DFT results

Task: estimate the r2SCAN result for LaAgOS [P4/nmm].
Answer: Raman shift of the strongest line 106 1/cm, % of total integrated Raman intensity in the dominant peak 27, Raman efficiency dS/dΩ of the most intense line 540 ×10⁻⁹ per cm per sr, total Raman scattering efficiency 2100 ×10⁻⁹ per cm per sr and mean ε$_∞$ 6.23

Q: What does r2SCAN give for Ba3ZnTiWO9 [P63mc]?
A: The Raman shift of the strongest line is 826 1/cm, the % of total integrated Raman intensity in the dominant peak is 32, the Raman efficiency dS/dΩ of the most intense line is 260 ×10⁻⁹ per cm per sr, the total Raman scattering efficiency is 820 ×10⁻⁹ per cm per sr and the mean ε$_∞$ is 4.36.

Q: What does r2SCAN give for BeCdS$_2$ [#33]?
A: The Raman shift of the strongest line is 297 1/cm, the % of total integrated Raman intensity in the dominant peak is 40, the Raman efficiency dS/dΩ of the most intense line is 300 ×10⁻⁹ per cm per sr, the total Raman scattering efficiency is 740 ×10⁻⁹ per cm per sr and the mean ε$_∞$ is 5.31.

Q: What does r2SCAN give for ZnCa$_2$Si$_2$O$_7$ [#113]?
A: The Raman shift of the strongest line is 909 1/cm, the % of total integrated Raman intensity in the dominant peak is 27, the Raman efficiency dS/dΩ of the most intense line is 28 ×10⁻⁹ per cm per sr, the total Raman scattering efficiency is 110 ×10⁻⁹ per cm per sr and the mean ε$_∞$ is 2.88.

Q: What does r2SCAN+rVV10 and r2SCAN give for orthorhombic Sb2Se3 [Pnma]?
A: The Raman shift of the strongest line is 195 1/cm, the % of total integrated Raman intensity in the dominant peak is 38, the Raman efficiency dS/dΩ of the most intense line is 79000 ×10⁻⁹ per cm per sr, the total Raman scattering efficiency is 210000 ×10⁻⁹ per cm per sr and the mean ε$_∞$ is 14.95.
As measured, it has an electronic permittivity of 14.5 (Sb2S3 type, single crystal, in the basal plane, 90 K, infrared reflectivity).

Q: What does r2SCAN give for BeZn$_4$S$_5$ [#119]?
A: The Raman shift of the strongest line is 155 1/cm, the % of total integrated Raman intensity in the dominant peak is 28, the Raman efficiency dS/dΩ of the most intense line is 49 ×10⁻⁹ per cm per sr, the total Raman scattering efficiency is 170 ×10⁻⁹ per cm per sr and the mean ε$_∞$ is 5.34.

Q: What does r2SCAN give for Dy$_2$O$_3$ [#206]?
A: The Raman shift of the strongest line is 384 1/cm and the mean ε$_∞$ is 3.80.
Measurements on Dy2O3 (Ia-3) find an electronic permittivity of 3.42 (optical region, evaporated thin film).

Task: estimate the r2SCAN+rVV10 and r2SCAN result for Ca3SbAs [Pmmn].
Answer: Raman shift of the strongest line 142 1/cm, % of total integrated Raman intensity in the dominant peak 20, Raman efficiency dS/dΩ of the most intense line 970 ×10⁻⁹ per cm per sr, total Raman scattering efficiency 4700 ×10⁻⁹ per cm per sr and mean ε$_∞$ 8.39

Task: estimate the r2SCAN+rVV10 and r2SCAN result for C5H9DyN2O8 [C2221].
Answer: Raman shift of the strongest line 79 1/cm and mean ε$_∞$ 2.49

Q: What does r2SCAN give for ordered In$_{0.5}$Ga$_{1.5}$O$_3$ [#2]?
A: The Raman shift of the strongest line is 178 1/cm, the % of total integrated Raman intensity in the dominant peak is 16, the Raman efficiency dS/dΩ of the most intense line is 25 ×10⁻⁹ per cm per sr, the total Raman scattering efficiency is 160 ×10⁻⁹ per cm per sr and the mean ε$_∞$ is 3.85.

Q: What does r2SCAN give for pucherite (VBiO$_4$)?
A: The Raman shift of the strongest line is 887 1/cm, the % of total integrated Raman intensity in the dominant peak is 27, the Raman efficiency dS/dΩ of the most intense line is 1500 ×10⁻⁹ per cm per sr, the total Raman scattering efficiency is 5700 ×10⁻⁹ per cm per sr and the mean ε$_∞$ is 5.64.

Task: estimate the r2SCAN+rVV10 and r2SCAN result for chalcopyrite InLiSe$_2$.
Answer: Raman shift of the strongest line 162 1/cm, % of total integrated Raman intensity in the dominant peak 50, Raman efficiency dS/dΩ of the most intense line 1500 ×10⁻⁹ per cm per sr, total Raman scattering efficiency 3000 ×10⁻⁹ per cm per sr and mean ε$_∞$ 5.37